Simulation summary

Within PBEsol+DMFT, Ti2MoCo (Fm-3m, #225) is found to have an electronic specific heat coefficient Cel/T of 12.596 mJ/(mol K²).
Within r²SCAN, glassy Zr0.5Si0.31Al0.19 (remark: a learned potential made the glass) is found to have a S_vib at T = 300 K of 3.43 k_B per atom and an energy of zero-point motion of 40.0 meV per atom.
HfZrTiPd4As4 (Pm) was studied in r²SCAN, where its vibrational entropy S_vib at T = 50 K equals 40 J/(mol K), its vibrational entropy S_vib at T = 100 K equals 132 J/(mol K), its vibrational entropy S_vib at T = 200 K equals 284 J/(mol K), its vibrational entropy S_vib at T = 298 K equals 385 J/(mol K), its vibrational entropy S_vib at T = 600 K equals 571 J/(mol K) and its vibrational entropy S_vib at T = 1000 K equals 710 J/(mol K).
MoRe (Pm-3m, #221) was studied in r2SCAN with the coupling to phonons, where its r2SCAN Sommerfeld coefficient equals 9.93 mJ/(mol K²). When Mo0.5Re0.5 (alloy, bcc, Im-3m) is measured, the Sommerfeld coefficient is 4.4 mJ/(mol K²) (heat capacity).